Within DFT-r2SCAN, a freestanding sheet of HfZrV₂Se₈ (hafnium zirconium vanadium selenide) (space group C2/m) (2 layers) is found to have a density of states within about 0.2 eV of the Fermi level of 0.285 states/eV per atom, a spin polarisation near the Fermi level of 63.21 % and a largest spin moment on one atom of 1.439 μB.

Within PBEsol+SOC, α-ThSi2-type LaSi₂ is found to have a density of states within about 0.2 eV of the Fermi level of 0.511 states/eV per atom.

Within DFT-r2SCAN, Mg2Sc6C (space group Fm-3m) is found to have a density of states within about 0.2 eV of the Fermi level of 0.989 states/eV per atom, a shear modulus (Hill average) of 32.49 GPa, a Young's modulus (Hill average) of 83.16 GPa, an elastic constant C11 of 79.03 GPa, an elastic constant C12 of 54.96 GPa and an elastic constant C44 of 61.50 GPa.

intermetallic W₅Mo₄ (space group I4/mmm) was studied in DFT (LDA), where its density of states within about 0.2 eV of the Fermi level equals 0.531 states/eV per atom.

Within DFT-PBEsol, InGa₂Se₂ (indium gallium selenide) (space group R3m) is found to have a density of states within about 0.2 eV of the Fermi level of 0.302 states/eV per atom.

intermetallic Co₄Al₃Ni₃ (space group P3m1) was studied in DFT-r2SCAN, where its density of states within about 0.2 eV of the Fermi level equals 0.573 states/eV per atom, its spin polarisation near the Fermi level equals -43.89 % and its largest spin moment on one atom equals 2.001 μB.

Within DFT-HSE06, intermetallic YCu₂Sn₂ (space group P4/nmm) (-1% biaxial strain in the (001) plane) is found to have a density of states within about 0.2 eV of the Fermi level of 0.281 states/eV per atom, an energy relative to the unstrained cell of 1.669 meV/atom and a mean in-plane stress, positive in tension of -1.308 GPa.

Hf₂O (hafnium oxide) (space group P4₂/mnm) was studied in WC, where its density of states within about 0.2 eV of the Fermi level equals 0.434 states/eV per atom.

Within DFT-r2SCAN, intermetallic PdNiSn₄ (space group R3̄m) (on the lattice of CoNiSn4) is found to have a density of states within about 0.2 eV of the Fermi level of 0.338 states/eV per atom.

Within DFT-HSE06, a (010) film of Ti3V2C5 (about 8 Å thick, with Cr for the outermost Ti) is found to have a density of states within about 0.2 eV of the Fermi level of 0.219 states/eV per atom and a spin polarisation near the Fermi level of 34.09 %.

GdCuMnGe₂ (gadolinium copper manganese germanide) (space group I4̄m2) was studied in MVS, where its density of states within about 0.2 eV of the Fermi level equals 0.383 states/eV per atom, its spin polarisation near the Fermi level equals -41.44 % and its largest spin moment on one atom equals 6.837 μB.

Within TASK, Ga2In2N3As (space group Cm) is found to have a density of states within about 0.2 eV of the Fermi level of 0.100 states/eV per atom.

Within WC, TaNb2Al (space group P4/mmm) is found to have a density of states within about 0.2 eV of the Fermi level of 0.623 states/eV per atom.

Within OFR2, TaCrN (tantalum chromium nitride) (space group P4/nmm) (on the lattice of ZrCrN) is found to have a density of states within about 0.2 eV of the Fermi level of 0.434 states/eV per atom.

In₄Sb₃Se (space group Pmm2) was studied in DFT-PBEsol, where its density of states within about 0.2 eV of the Fermi level equals 0.455 states/eV per atom.

LaMn2In2B (space group P4/mmm) (on the lattice of LaRu2In2B) was studied in DFT-PBEsol, where its density of states within about 0.2 eV of the Fermi level equals 0.732 states/eV per atom, its spin polarisation near the Fermi level equals 36.73 % and its largest spin moment on one atom equals 2.503 μB.

Within rev-vdW-DF2, LuRh₂PtB (lutetium rhodium platinum boride) (space group P4/mmm) is found to have a density of states within about 0.2 eV of the Fermi level of 0.057 states/eV per atom, a shear modulus (Hill average) of 85.13 GPa, a Young's modulus (Hill average) of 223.9 GPa, an elastic constant C11 of 345.2 GPa, an elastic constant C12 of 133.9 GPa and an elastic constant C13 of 117.5 GPa.

Within mBEEF, VHg (space group P21/m) (remark: doubtful) is found to have a density of states within about 0.2 eV of the Fermi level of 0.830 states/eV per atom.

Within SCAN, Pd₆Te (palladium telluride) (space group R3̄m) is found to have a density of states within about 0.2 eV of the Fermi level of 0.649 states/eV per atom.

intermetallic Co₃Ni₄ (space group R3) (+1.5% shear strain between [1-100] and [0001]) was studied in WC, where its density of states within about 0.2 eV of the Fermi level equals 1.117 states/eV per atom, its spin polarisation near the Fermi level equals -71.76 % and its largest spin moment on one atom equals 1.643 μB.

intermetallic RhCo₃Ag (space group R3m) was studied in BEEF-vdW, where its density of states within about 0.2 eV of the Fermi level equals 1.062 states/eV per atom, its spin polarisation near the Fermi level equals -64.42 % and its largest spin moment on one atom equals 1.885 μB.

intermetallic Rh₅Cd (space group P4/mmm) was studied in DFT-HSE06, where its density of states within about 0.2 eV of the Fermi level equals 0.851 states/eV per atom, its shear modulus (Hill average) equals 111.6 GPa, its Young's modulus (Hill average) equals 287.7 GPa, its elastic constant C11 equals 404.4 GPa, its elastic constant C12 equals 120.4 GPa and its elastic constant C13 equals 164.8 GPa.

Within HISS+SOC, La₆LuScO₂ (lanthanum lutetium scandium oxide) (space group Fm3̄m) (-0.5% biaxial strain in the (001) plane) is found to have a density of states within about 0.2 eV of the Fermi level of 0.650 states/eV per atom, an energy relative to the unstrained cell of 0.430 meV/atom and a mean in-plane stress, positive in tension of -0.483 GPa.

intermetallic Ti₂WCu (space group P4/mmm) was studied in DFT-PBEsol, where its density of states within about 0.2 eV of the Fermi level equals 0.961 states/eV per atom, its mean Fermi velocity equals 3.319 10⁵ m/s, its shear modulus (Hill average) equals 59.59 GPa, its Young's modulus (Hill average) equals 159.5 GPa, its elastic constant C11 equals 242.6 GPa and its elastic constant C12 equals 154.3 GPa.

Within vdW-DF-cx, ZnIr2Sn2 (space group P-3m1) (on the lattice of MgIr2Sn2) is found to have a density of states within about 0.2 eV of the Fermi level of 0.479 states/eV per atom.

Within HSEsol, Mg₂Pd₃Sb (magnesium palladium antimonide) (space group P3̄m1) (+2.4% biaxial strain in the (0001) plane) is found to have a density of states within about 0.2 eV of the Fermi level of 0.296 states/eV per atom and a mean in-plane stress, positive in tension of 4.452 GPa.

Within DFT-HSE06, the (112̄0) face of TaNb₂WC₄ (tantalum niobium tungsten carbide) (space group R3m) (7.8 Å film) is found to have a density of states within about 0.2 eV of the Fermi level of 0.282 states/eV per atom.

intermetallic Mg₆AgSn (space group P4/mmm) (on the lattice of Mg6InSn) was studied in optB88-vdW, where its density of states within about 0.2 eV of the Fermi level equals 0.383 states/eV per atom.

intermetallic Pd₃Ni₄ (space group Immm) was studied in DFT-r2SCAN, where its density of states within about 0.2 eV of the Fermi level equals 1.238 states/eV per atom, its spin polarisation near the Fermi level equals -81.67 % and its largest spin moment on one atom equals 0.886 μB.

Within r2SCAN+rVV10, Sb₂CuTe₄ (space group P3m1) is found to have a density of states within about 0.2 eV of the Fermi level of 0.436 states/eV per atom.

Ta2AlC MAX phase (space group P63/mmc) was studied in optB88-vdW, where its density of states within about 0.2 eV of the Fermi level equals 0.350 states/eV per atom.

The (11-20) surface of Ag4CuIn (space group P3m1) (4.4 Å film) was studied in DFT-HSE06 (remark: doubtful), where its density of states within about 0.2 eV of the Fermi level equals 0.259 states/eV per atom.